{"formula": "cubic K2Te", "sg": "Fm-3m", "xc": "PBEsol", "conventional cell volume [Å³]": 531.4, "number of atoms in the cell": 12}
{"formula": "SnSiO4", "sg": "R-3m", "xc": "PBE", "cell volume (hexagonal axes) [Å³]": 821.2, "number of atoms in the cell": 36}
{"formula": "rutile VO2", "sg": "P42/mnm", "xc": "SevenNet-0 (machine-learned potential)", "remark": "doubtful: it relaxed to a cell whose proportions differ from the given one's by over 8%", "volume of the unit cell (6 atoms) [Å³]": 61.88}
{"formula": "Ruddlesden-Popper Ba2ZrO4", "sg": "I4/mmm", "xc": "r2SCAN", "unit cell volume [Å³]": 237.2, "number of atoms in the cell": 14}
{"formula": "chlorargyrite (AgCl)", "xc": "r2SCAN+rVV10", "volume of the conventional unit cell (Z = 4) [Å³]": 166.3, "volume per atom [Å³]": 20.79}
{"formula": "tetragonal HfNi6Sn", "sg": "P4/mmm", "xc": "PET-OMat-S (machine-learned potential)", "volume of the conventional unit cell [Å³]": 103.1, "number of formula units Z": 1}
{"formula": "K3Na3AsP2H3", "sg": "R3", "xc": "HSE06", "cell volume (hexagonal axes) [Å³]": 858.0, "number of atoms in the cell": 36}
{"formula": "orthorhombic Cs2HgSn3S8", "sg": "P2_12_12_1", "xc": "r2SCAN+rVV10", "conventional cell volume (Z = 4) [Å³]": 1685}